DFT results

Q: What does DFT-r2SCAN give for V2MoAl (space group P42/mmc)?
A: The unit cell volume is 113.5 Å³ and the number of formula units Z is 2.

Task: estimate the MACE-MPA-0 (machine-learned potential) result for Ga<sub>5</sub>As<sub>2</sub>Sb<sub>3</sub> (space group R-3m).
Answer: unit cell volume (hexagonal axes) 657.5 Å³ and number of formula units Z 3

Task: estimate the DFT-r2SCAN result for Ti3CN (space group P3112).
Answer: unit cell volume (15 atoms) 175.8 Å³

Q: What does r2SCANh give for the yttrium molybdenum oxide Y<sub>2</sub>Mo<sub>2</sub>O<sub>7</sub> (space group Fd-3m)?
A: The unit cell volume is 1078 Å³ and the number of formula units Z is 8.